| crystal | space group | functional | unit cell volume [Å³] | number of formula units Z | volume per atom [Å³] |
|---|---|---|---|---|---|
| Sc3In3AlN7 | Cm | PBEsol | 318.1 | 2 | 11.36 |